DFT results

Crystal, Symmetry, Method, Result
CsBF₄, P4/nbm, r²SCAN, cell volume (Z = 2) 213.4 Å³
C₃H₄O₂Se, P2₁, r2SCAN+D4, cell volume V 223.8 Å³; number of atoms in the cell 20
IrCeGe, I4₁md, r²SCAN, cell volume 259.9 Å³; number of atoms in the cell 12
Co₄SiGe₃, Cm, GGA-PBEsol, unit cell volume (16 atoms) 200.7 Å³
Be₅STe₄, Imm2, GGA-PBEsol, unit cell volume 407.1 Å³; number of formula units Z 2
Zn₂HgBeSe₄, R3m, r²SCAN, unit cell volume (hexagonal axes) 549.0 Å³; number of atoms in the cell 24; volume per atom 22.88 Å³
TiAgLiO₃, C2/c, HSE, unit-cell volume (24 atoms) 256.8 Å³; volume per atom 10.70 Å³
TiHfH₂, Pm, GGA-PBE, volume of the conventional unit cell 135.6 Å³; number of formula units Z 3
Rh₃Li₂B₂, Pbam, r²SCAN, conventional cell volume (14 atoms) 153.9 Å³; volume per atom 10.99 Å³
AgCu, P21/m, EAM (force field), unit-cell volume 116.3 Å³; number of formula units Z 4
AlB, R3̄m, r²SCAN, "unit-cell volume (hexagonal axes, 12 atoms) 126.6 Å³; volume per atom 10.55 Å³"
Ti₂SrBaO₆, Fm3̄m, GGA-PBEsol, conventional cell volume (40 atoms) 486.5 Å³
KBaScF6, Imm2, r²SCAN, volume of the unit cell 282.1 Å³; number of formula units Z 2
Rb₂Cs₂OAt₂, I4/mmm, PET-MAD-S 1.6+D3(BJ) (machine-learned potential), cell volume V 639.0 Å³; number of formula units Z 2
Sr₂Li₂BrCl₅, P1, r2SCAN+rVV10, cell volume V 246.7 Å³; number of formula units Z 1
Co₆LiP₄, P6̄m2, SevenNet-0 (machine-learned potential), unit-cell volume (11 atoms) 123.6 Å³; volume per atom 11.23 Å³
RhK₂F₆, P3̄m1, GGA-PBEsol, unit cell volume (9 atoms) 130.6 Å³
V3Si5Ge, C2, r2SCAN+SOC, cell volume (18 atoms) 230.5 Å³; volume per atom 12.80 Å³
InHfN₂, P4/mmm, HSE, conventional cell volume (Z = 1) 49.28 Å³
Hf₂LaKO₆, Fm3̄m, MACE-MPA-0 (machine-learned potential), conventional cell volume 560.7 Å³; number of formula units Z 4; volume per atom 14.02 Å³
In₅PAs₄, I4̄m2, GFN1-xTB (tight binding), volume of the unit cell 555.4 Å³; number of atoms in the cell 20
NbSiC2, P63mc, PET-OMat-S (machine-learned potential), unit-cell volume 99.70 Å³; number of formula units Z 2; volume per atom 12.46 Å³
RuPS, P21/c, SevenNet-l3i5 (machine-learned potential), volume of the conventional unit cell 182.6 Å³; number of atoms in the cell 12
BeCo₂YB₅, Imm2, GGA-PBE, volume of the conventional unit cell 165.4 Å³; number of formula units Z 2